{"formula": "In3AsSb2", "sg": "P3m1", "xc": "PET-MAD-S 1.6 (machine-learned potential)", "formation energy [eV per atom]": -0.26}